First-principles data

With SevenNet-0 (machine-learned potential), we obtain for Cd7BeS6Se2 in P3m1, trigonal a cell volume (Z = 1) of 408.6 Å³.
With LDA, we obtain for Sc6AlSnC2 in Fm-3m, cubic a cell volume of 693.7 Å³ and a number of atoms in the cell of 40.
With PET-OMat-S (machine-learned potential), we obtain for PtCu2NiSi4 in Pm, monoclinic a cell volume (8 atoms) of 110.2 Å³.
Calculations on B2 IrAl in Pm-3m, cubic with PBEsol yield a cell volume of 26.71 Å³, a number of formula units Z of 1 and a volume per atom of 13.36 Å³.
With r2SCAN-L, we obtain for TiW3 in Fm-3m, cubic a cell volume of 255.3 Å³ and a number of formula units Z of 4.
Calculations on Li2Pt2Ga3Sn in R3m with r2SCAN yield a cell volume (hexagonal axes, 24 atoms) of 367.0 Å³.
Calculations on Pb2SnS4 in Ama2, orthorhombic with MACE-MPA-0 (machine-learned potential) yield a cell volume of 774.8 Å³ and a number of formula units Z of 4.
With SevenNet-0 (machine-learned potential), we obtain for SnGe2O6 in C222, orthorhombic a cell volume (Z = 2) of 335.8 Å³.
With r2SCAN, we obtain for BeV2O6 in C2, monoclinic a cell volume (18 atoms) of 251.1 Å³.
Calculations on Y3Rh2AuIn3 in P-62m, hexagonal with PET-OMAD-S (machine-learned potential) yield a cell volume (9 atoms) of 190.0 Å³.
Calculations on Mn3Pt in P63/mmc, hexagonal with r2SCAN yield a cell volume (Z = 2) of 93.19 Å³.
Calculations on LuPdAs in P-62m with r2SCAN yield a cell volume of 165.4 Å³, a number of formula units Z of 3 and a volume per atom of 18.38 Å³.
With PET-OMat-S (machine-learned potential), we obtain for Fe2Pd8Sb in C2/m a cell volume (Z = 2) of 338.3 Å³ and a volume per atom of 15.38 Å³.
Calculations on MgGa2O(BO3)2 in C2, monoclinic with HSE06 yield a cell volume (24 atoms) of 297.6 Å³ and a volume per atom of 12.40 Å³.
Calculations on BaPdTe in P-6m2 with vdW-DF3-opt1 yield a cell volume (Z = 1) of 86.38 Å³ and a volume per atom of 28.79 Å³.
With MACE-MPA-0 (machine-learned potential), we obtain for Ba2ZrPbO6 in P4/mmm, tetragonal a cell volume of 159.3 Å³ and a number of formula units Z of 1.